Compound	Space group	System	Functional	Surface energy σ [J m-2]
Ba2 Se2 Sn1 Te2	P21/m	(001) face, Ba-terminated, with Te beneath	r2SCAN+rVV10	0.44